DFT results

| Crystal | Symmetry | Method | Lowest photon energy with direct absorption coefficient α_dir ≥ 1 μm⁻¹ [eV] | Computed absorption onset relative to the band gap [eV] | Lowest photon energy with direct absorption coefficient α_dir ≥ 10 μm⁻¹ [eV] | Optical absorption coefficient for vertical transitions at a wavelength of 589 nm [per μm] | Maximum theoretical PV efficiency for a 0.5-micrometer-thick absorber (direct absorption only) [%] |
|---|---|---|---|---|---|---|---|
| C10H14MgN4O8 | P-1 | r2SCAN+rVV10 shifted to the HSE06 gap | 4.82 | 0.05 | 5.56 | 0.00 | 0.0 |